Calculated properties

1. TiCrC2 (#123): DFT-LDA (remark: not the ground state) magnetic moment 0.00 μB per formula unit